{"formula": "amorphous HfO2–Al2O3–La2O3–Lu2O3 (71 mol% HfO2, 13.5 mol% Al2O3, 11.6 mol% La2O3, 3.9 mol% Lu2O3)", "xc": "r2SCAN+rVV10", "remark": "a learned potential made the glass", "density (d) [g/cm³]": 7.699, "modulus of elasticity [GPa]": 126.789, "mean cationic coordination number ⟨CN⟩": 6.056, "average bond length d_avg [Å]": 2.152, "energy of formation [eV/atom]": -3.660}
{"formula": "CoNb7", "sg": "Pm-3", "xc": "mBEEF", "DOS near EF (about ±0.2 eV) [states/eV per atom]": 1.100}
{"formula": "Rb2P3", "sg": "Fmmm", "xc": "r2SCAN+rVV10", "Bader partial charge averaged over Rb sites [e]": 0.78, "Bader partial charge averaged over P sites [e]": -0.52}
{"formula": "R-3m KLuS2(10-14) on P63/mmc MoSe2(0001), fit 2", "xc": "r2SCAN+rVV10", "W_sep [J/m²]": 0.334, "closest atomic contact across the interface [Å]": 3.44, "interface dipole barrier [eV]": -0.249}
{"formula": "Au(111) [Fm-3m] on SrTe(100) [Fm-3m]", "xc": "r2SCAN+rVV10 with HSE06 band edges", "remark": "this method failed a lab check: a barrier's change between two metals on one substrate", "n-type barrier height [eV]": 0.975, "p-type barrier height [eV]": 1.22}
{"formula": "Ga2Zn2Pt2Mg", "sg": "R-3m", "xc": "HSE12s", "calculated band gap Eg [eV]": 0.00}
{"formula": "Sc8FeCu2", "sg": "C2/m", "case": "(110) surface, 8.9 Å film", "xc": "PBEsol", "vacuum work function [eV]": 3.26}
{"formula": "Ga6PdSr", "sg": "P4/mmm", "xc": "r2SCAN", "mean atomic volume [Å^3/atom]": 19.4}
{"formula": "SnFe9", "sg": "C2/m", "xc": "r2SCAN", "E_f [eV/atom]": 0.03}
{"formula": "copper germanate (CuGeO3)", "sg": "R-3", "case": "temp. 600 K", "xc": "r2SCAN", "median mean free path of heat carriers [nm]": 16, "median velocity of the phonons responsible for heat conduction [km/s]": 2.6, "median relaxation time τ of the heat carriers [ps]": 5.7}
{"formula": "CsTbC2O6", "sg": "C2/c", "xc": "r2SCAN", "remark": "4f levels left out", "E above hull [meV per atom]": 0.0, "theoretical density [g/cm³]": 4.78}
{"formula": "ZrTeO5", "sg": "C2/c", "case": "temp. 600 K", "xc": "r2SCAN", "median velocity of phonons carrying heat along the worst-conducting direction [km/s]": 2.7, "median phonon lifetime (heat-carrying modes, minimum-κ direction) [ps]": 2.9}